Simulation summary

* cubic Cu (space group Fm-3m, No. 225): r²SCAN unit cell volume (4 atoms) 45.94 Å³
* WIn2B2 (space group Imm2): PBEsol conventional cell volume 154.0 Å³, number of atoms in the cell 10
* tetragonal K2Ti2O5 (space group P4/nmm, No. 129): r²SCAN volume of the unit cell (Z = 2) 277.0 Å³, volume per atom 15.39 Å³
* monoclinic Rb4Al2InGa3 (space group Cm, No. 8): r²SCAN volume of the unit cell 631.0 Å³, number of formula units Z 2
* monoclinic BiSbS3 (space group C2/m, No. 12): r2SCAN+D3(BJ) unit cell volume 509.0 Å³, number of formula units Z 4
* rhombohedral TaCu5 (space group R-3c, No. 167): LDA volume of the unit cell (hexagonal axes) 437.3 Å³, number of atoms in the cell 36
* tetragonal CsRbLi2S2 (space group P4mm, No. 99): PET-OMat-S (machine-learned potential) unit cell volume 154.2 Å³, number of formula units Z 1
* orthorhombic YAlO3 (space group Imma, No. 74): SevenNet-l3i5+D3(BJ) (machine-learned potential) unit cell volume (20 atoms) 204.7 Å³
* orthorhombic Ta5Rh (space group Cmmm, No. 65): PET-OMAD-S (machine-learned potential) volume of the unit cell (12 atoms) 202.8 Å³
* Si(SO4)2 (space group C2/m): r2SCAN+rVV10 cell volume 259.4 Å³, number of formula units Z 2
* tetragonal In3SbS4 (space group I-42d, No. 122): r2SCAN+rVV10 conventional cell volume (Z = 16) 3244 Å³
* Hf2RuPdP2 (space group Pmm2): r²SCAN conventional cell volume 105.5 Å³, number of formula units Z 1
* orthorhombic La4Ga3Sn (space group Pmm2, No. 25): PET-OMat-S (machine-learned potential) unit cell volume 234.4 Å³, number of formula units Z 1
* monoclinic Ga7BP8 (space group Pm, No. 6): PET-OMAD-S (machine-learned potential) unit cell volume 300.7 Å³, number of formula units Z 1
* monoclinic BiHgOS (space group C2/m, No. 12): r2SCAN+rVV10 unit cell volume 330.7 Å³, number of formula units Z 4
* FeAl2O4 spinel: HSE06 cell volume V 539.3 Å³, number of atoms in the cell 56
* HfIrNi (space group Cmcm): r2SCAN+rVV10 volume of the unit cell (12 atoms) 185.2 Å³, volume per atom 15.44 Å³
* Au6Ag5Ge (space group Immm): PET-OMat-S (machine-learned potential) volume of the unit cell (24 atoms) 430.0 Å³
* YRhGaSb3 (space group P3m1): r2SCAN+rVV10 unit-cell volume (72 atoms) 1760 Å³
* monoclinic SiO2 (space group C2, No. 5): rSCAN cell volume (Z = 8) 408.1 Å³, volume per atom 17.01 Å³
* trigonal Sc4As3Se (space group P-3m1, No. 164): r²SCAN unit cell volume (8 atoms) 166.4 Å³
* rhombohedral BaNiBr6 (space group R-3m, No. 166): PBEsol unit cell volume (hexagonal axes) 658.7 Å³, number of atoms in the cell 24
* monoclinic CoZr3S6 (space group Cm, No. 8): r²SCAN unit cell volume (20 atoms) 412.4 Å³
* cubic FeCo2Zn (space group Fm-3m, No. 225): vdW-DF-cx unit cell volume 177.5 Å³, number of formula units Z 4
* tetragonal Rb3KPo2 (space group P-4m2, No. 115): PET-MAD-S 1.6 (machine-learned potential) volume of the conventional unit cell 318.9 Å³, number of formula units Z 1, volume per atom 53.16 Å³
* monoclinic CdBe2Se3 (space group Cc, No. 9): PBEsol unit cell volume 481.4 Å³, number of formula units Z 4, volume per atom 20.06 Å³
* Cs2Ag3TeBr3 (space group P21): r2SCAN+rVV10 volume of the conventional unit cell 569.0 Å³, number of formula units Z 2
* orthorhombic MnFePtNi (space group Pmmm, No. 47): MACE-MPA-0 (machine-learned potential) unit cell volume (Z = 1) 52.46 Å³
* tetragonal Y2NiN2 (space group I4/mmm, No. 139): PBEsol unit cell volume 139.3 Å³, number of formula units Z 2, volume per atom 13.93 Å³
* tetragonal LaCoAsO (space group P4/nmm, No. 129): r²SCAN cell volume 138.1 Å³, number of atoms in the cell 8, volume per atom 17.26 Å³
* tetragonal TiNb2N3 (space group P4/mmm, No. 123): PET-OMAD-S (machine-learned potential) unit-cell volume 122.0 Å³, number of atoms in the cell 12, volume per atom 10.16 Å³
* orthorhombic Ca3HfTi2Ir3Ga3 (space group Imm2, No. 44): r²SCAN volume of the unit cell 406.9 Å³, number of formula units Z 2